PBE force theorem gives RhAgF6 [#2] (transition: Curie) a Weiss constant θ from force-theorem Jij of 91 K, a spin-wave bandwidth (magnetic force theorem) of 162 meV and a spin-wave stiffness constant (magnetic force theorem) of 64 meV Å². PBE force theorem gives Fe2Mn2O5 [#12] (transition: Curie) a Weiss constant θ from force-theorem Jij of -1761 K. PBE force theorem predicts that Heusler MnCo2Si [#225] (transition: Curie) has a Weiss constant θ from force-theorem Jij of 1029 K, a spin-wave bandwidth (magnetic force theorem) of 673 meV and a spin-wave stiffness constant (magnetic force theorem) of 641 meV Å². In experiments on MnCo2Si (Fm-3m), the Curie-Weiss temperature is 1044 K and the spin-wave stiffness is 580 meV Å² (Heusler, 298 K). PBE force theorem gives Mn2Rh4AlGe [P4/nmm] (transition: Curie) a Weiss constant θ from force-theorem Jij of 611 K, a spin-wave bandwidth (magnetic force theorem) of 85 meV and a spin-wave stiffness constant (magnetic force theorem) of 351 meV Å². PBE force theorem predicts that HfFeKTe4 [#8] (transition: Néel) has a Weiss constant θ from force-theorem Jij of -810 K. PBE force theorem predicts that Ni4CuO5 [#12] (transition: Néel) has a Weiss constant θ from force-theorem Jij of -497 K. PBE force theorem gives Ni2TeO6 [#149] (transition: Néel) a Weiss constant θ from force-theorem Jij of -149 K.